Computed values

When yttrium tungstate [C2/c, no. 15] (temperature: 300) is calculated with Boltzmann equation in PET-MAD, on a structure that the potential relaxed and DFT didn't, the Tr(κL)/3 at room temperature (BTE, ML interatomic potential) is 1.47 W/m·K, the largest eigenvalue of the κl tensor at room temperature (MLIP + BTE) is 1.65 W/m·K, the Boltzmann-transport lattice thermal conductivity κl along the poorest-conducting direction at room temperature from a machine-learned force field is 1.33 W/m·K, the anisotropy factor κ_lat(max)/κ_lat(min) at room temperature from the BTE with MLIP force constants is 1.24, the average lattice thermal conductivity without isotope scattering at room temperature from the Boltzmann transport equation with a machine-learned interatomic potential is 1.47 W/m·K and the mean ratio of phonon linewidth to phonon frequency at room temperature from the Boltzmann equation with MLIP force constants is 3.30 %.
When PdPtS2 [Pmmm] (temperature: 300) is calculated with Boltzmann equation in PET-MAD, on a structure that the potential relaxed and DFT didn't, the Tr(κL)/3 at room temperature (BTE, ML interatomic potential) is 44.45 W/m·K, the largest eigenvalue of the κl tensor at room temperature (MLIP + BTE) is 55.38 W/m·K, the Boltzmann-transport lattice thermal conductivity κl along the poorest-conducting direction at room temperature from a machine-learned force field is 36.83 W/m·K, the anisotropy factor κ_lat(max)/κ_lat(min) at room temperature from the BTE with MLIP force constants is 1.50, the average lattice thermal conductivity without isotope scattering at room temperature from the Boltzmann transport equation with a machine-learned interatomic potential is 47.42 W/m·K and the mean ratio of phonon linewidth to phonon frequency at room temperature from the Boltzmann equation with MLIP force constants is 0.30 %.